Simulation summary

MnNi3 [Pmmm] by DFT-PBE → magnetic moment 5.05 μB/formula unit
Ba$_{2}$F$_{10}$Mg$_{3}$ [C2/m, monoclinic] by DFT (r2SCAN) → magnetic moment 0.00 μB/formula unit